Al<sub>5</sub>As<sub>4</sub>In<sub>2</sub>P<sub>3</sub> (R3m), P = 4 GPa; SCAN; m<sub>e</sub>*: 0.33 mₑ
lithium rhodium fluoride Li<sub>4</sub>RhF<sub>7</sub> (F-43m); DFT (r2SCAN); m<sub>e</sub>*: 1.80 mₑ
cesium bismuth vanadium chloride CsBiVCl<sub>6</sub> (P312); r2SCAN+U+rVV10; electric field gradient V<sub>zz</sub> at Cs: -6.33 ×10²¹ V/m²; EFG asymmetry parameter η at the Cs site: 0.00; magnitude of the Cs quadrupole coupling constant: 0.525 MHz; frequency of the uppermost Cs NQR line: 0.112 MHz; electric field gradient V<sub>zz</sub> at Bi: 5.07 ×10²¹ V/m²; EFG asymmetry parameter η at the Bi site: 0.00
GeRhSc<sub>2</sub>Si (C2/m); DFT (r2SCAN); shear modulus G: 73.6 GPa; E: 184 GPa; lateral contraction ratio ν: 0.25; volumetric mass density: 5.62 g/cc; bulk modulus B: 124 GPa; A^U: 0.09
ClI<sub>2</sub>Y (C2/m); hybrid DFT (HSE06); calculated smallest direct gap: 3.88 eV; calculated fundamental gap including spin–orbit effects: 3.60 eV; calculated minimum direct band gap with spin-orbit coupling: 3.72 eV
lithium barium iron nitride LiBa<sub>2</sub>Fe<sub>2</sub>N<sub>3</sub> (C2/c), double counting: fixed, bands: pbesol, kelvin: 600; PBEsol+DMFT at 600 K with a fixed double counting; DMFT magnetic-ion character of the band-edge states (lesser of the two edge values, 0 if there is no gap or a broad band defines it): 0.00 %
PRuSe (P2<sub>1</sub>/c); DFT (r2SCAN); effective LO phonon energy ħω_LO: 44 meV
rhombohedral lanthanum gallate (R-3c); DFT (r2SCAN); effective hole mass parallel to the ab plane: 2.2 mₑ; effective hole mass along the crystallographic c axis: 0.94 mₑ